Computed values

* TiS3 monolayer on a Sb(01-12) electrode: r2SCAN+rVV10 unrelaxed separation energy per unit area 0.370 J/m², vertical distance between the monolayer and the surface 3.40 Å, WF of the contact 4.34 eV, VL shift on addition of the two-dimensional layer 0.668 eV
* monolayer WSe2 on Ti(10-10): r2SCAN+rVV10 (remark: the sheet didn't stay whole) unrelaxed separation energy per unit area 2.14 J/m², vertical distance between the monolayer and the surface 2.09 Å, WF of the contact 3.97 eV, VL shift on addition of the two-dimensional layer 0.373 eV
* monolayer WSSe (S side down) on Mg(10-10): r2SCAN+rVV10 unrelaxed separation energy per unit area 0.563 J/m², vertical distance between the monolayer and the surface 2.538 Å, WF of the contact 3.718 eV
* ZrS2 monolayer on a WSi2(110) electrode: r2SCAN+rVV10 unrelaxed separation energy per unit area 0.981 J/m², vertical distance between the monolayer and the surface 2.616 Å, WF of the contact 4.293 eV, VL shift on addition of the two-dimensional layer 0.934 eV
* PdSe2 monolayer on a Pt(111) electrode: r2SCAN+rVV10 (remark: the sheet didn't stay whole) unrelaxed separation energy per unit area 1.753 J/m², vertical distance between the monolayer and the surface 2.195 Å, WF of the contact 5.848 eV, VL shift on addition of the two-dimensional layer -0.755 eV
* monolayer MoS2 on Ru(10-10): r2SCAN+rVV10 unrelaxed separation energy per unit area 1.881 J/m², vertical distance between the monolayer and the surface 2.183 Å, WF of the contact 4.826 eV, VL shift on addition of the two-dimensional layer 0.155 eV
* GaSe monolayer on a NiTe2 electrode: r2SCAN+rVV10 unrelaxed separation energy per unit area 0.263 J/m², vertical distance between the monolayer and the surface 3.47 Å, WF of the contact 4.66 eV, VL shift on addition of the two-dimensional layer -0.156 eV